According to DFT-PBEsol, Sr2RuO2S2 [Imm2] has a conventional cell volume of 248.6 Å³, a number of formula units Z of 2 and a volume per atom of 17.76 Å³.
According to DFT-r2SCAN, Na3SeF [Pm-3m] has a unit-cell volume (Z = 1) of 89.34 Å³.